Calculated properties

At the HSE06+BSE level, MgBeO2 in Cm shows a binding energy of the lowest direct exciton of 0.574 eV, an energy of the lowest bright exciton of 5.607 eV and a refractive index at 589 nm with excitons of 1.786.

At the r2SCAN level, a (0 1 0)-oriented surface of Cu<sub>3</sub>Ti<sub>2</sub>TaO<sub>8</sub> in P2/m shows a surface energy of 0.72 J/m².

At the r2SCAN level, BaTiO<sub>3</sub> in P2<sub>1</sub>/m shows a highest phonon frequency of 866 cm-1, a highest longitudinal phonon frequency at gamma of 866 cm-1, a mean phonon frequency of 333 cm-1, a Debye temperature of the mean phonon frequency of 640 K, a widest phonon gap of 40 cm-1 and a zero point energy of 62.0 meV/atom.

At the r2SCAN level, a single tin impurity atom in hexagonal MnPtGa (remark: it replaces Ga) shows a heat of solution at saturation of 0.45 eV and a change of volume of 8.1 Å³ per solute atom.

At the r2SCAN level, Mn2CrSe3S in Cm shows a log moment slope with log volume of 0.34 and a hydrostatic bulk modulus of 57.1 GPa.

At the HSE06 level, La3ZnAlS7 in P63 shows an electronic permittivity of 5.85, a refractive index of 2.42, a birefringence of 0.081, a reflectance below the gap of 0.172 and an electronic polarisability of 41.3 Å³ per formula unit.

At the r2SCAN+rVV10 level, amorphous Si–La–O–N (30.8 at.% Si, 8.7 at.% La, 32.1 at.% O and 28.4 at.% N) (remark: a learned potential made the glass) shows a density of 3.76 g/cm³.

According to r2SCAN, the (101) surface of keatite (SiO2) in P43212 (ending in SiO over O, from the bulk band edges) has a surface electron affinity of 2.39 eV. Experimentally, SiO2 (amorphous) has a surface electron affinity of 0.9 eV (300 K, approximate).

According to r2SCAN+U+rVV10, Co(O<sub>2</sub>)F<sub>2</sub> in P2/c has a quadrupole coupling size (O) of 8.85 MHz, a highest NQR line (O) of 2.66 MHz, a field gradient Vzz (F) of -3.85 ×10²¹ V/m² and a field gradient's asymmetry (F) of 0.02.

According to r2SCAN, Mg<sub>2</sub>ZnWO<sub>6</sub> in R3 has an elastic constant (C11) of 276 GPa, an elastic constant (C12) of 109 GPa, an elastic constant (C13) of 81.0 GPa, an elastic constant (C33) of 258 GPa, an elastic constant (C44) of 75.3 GPa and an elastic constant (C14) of 11.7 GPa.

According to SOGGA, Ru<sub>2</sub>Ni<sub>4</sub>AlGe<sub>5</sub> in I4/mmm has a volume of 12.5 Å³ per atom.

At the HSE12s level, a (100)-oriented slab of SrRhZn (ca. 9 Å thick, in the ordered crystal's own setting) (remark: doubtful) shows a density of states within about 0.2 eV of the Fermi level of 0.280 states/eV per atom.

At the r2SCAN+rVV10 level, ordered WTe<sub>1.5</sub>Se<sub>0.5</sub> in Cmce shows a formation energy of -0.20 eV per atom.

According to r2SCAN, ErFe2Si2 in I4/mmm has a density of 7.28 g/cm³, an energy above competing phases of -49 meV/atom and a states at Fermi level of 0.28 per eV per atom.

At the r2SCAN level, BaPdZn in P2<sub>1</sub>3 shows a field gradient Vzz (Ba) of -0.64 ×10²¹ V/m², a field gradient's asymmetry (Ba) of 0.00, a quadrupole coupling size (Ba) of 3.63 MHz, a highest NQR line (Ba) of 1.81 MHz, a field gradient Vzz (Pd) of 9.28 ×10²¹ V/m² and a field gradient's asymmetry (Pd) of 0.00.

According to r2SCAN with HSE06 band edges, a sulfur substitutional on fluorine in SbO<sub>2</sub>F in Cc (remark: further charges may be stable) has a zero phonon line (hole capture at charge -1) of 2.94 eV, a relaxation energy (hole capture at charge -1) of 0.98 eV, a mean phonon energy (hole capture at charge -1) of 46 meV, a lower bound on the Huang Rhys factor (hole capture at charge -1) of 21.1, a classical barrier to nonradiative capture (hole capture at charge -1) of 0.99 eV and an emission peak if radiative (hole capture at charge -1) of 1.96 eV.